| formula | symmetry | functional | distance to the next valence band [eV] |
|---|---|---|---|
| trigonal WMo₂Te₂Se₄ | P3m1 | r²SCAN+rVV10 | 0.52 |